{"formula": "SnSi4C5", "sg": "P3m1, no. 156", "xc": "SCAN", "conventional cell volume [Å³]": 113.9, "number of formula units Z": 1}
{"formula": "MgCd2O3", "sg": "Immm", "xc": "r2SCAN", "unit cell volume (Z = 2) [Å³]": 143.7}
{"formula": "In5Al2As4Bi3", "sg": "R3m, no. 160", "xc": "r2SCAN", "volume of the conventional unit cell (hexagonal axes) [Å³]": 1295, "number of atoms in the cell": 42}
{"formula": "Sr2ThMn2As4", "sg": "C2/m, no. 12", "xc": "r2SCAN", "unit-cell volume (Z = 2) [Å³]": 460.6}
{"formula": "InGeSbS", "sg": "P3m1, no. 156", "xc": "HSE06+D3(BJ)", "volume of the conventional unit cell (Z = 1) [Å³]": 106.2}
{"formula": "NbW2C2N", "sg": "Amm2, no. 38", "xc": "LDA", "unit cell volume (12 atoms) [Å³]": 124.5}
{"formula": "Si4Sn3Ge", "sg": "P-43m, no. 215", "xc": "r2SCAN", "volume of the unit cell [Å³]": 205.2, "number of atoms in the cell": 8, "volume per atom [Å³]": 25.65}
{"formula": "ZrSn2", "sg": "I4_1/amd, no. 141", "xc": "PET-OMat-S (machine-learned potential)", "cell volume V [Å³]": 571.0, "number of formula units Z": 8}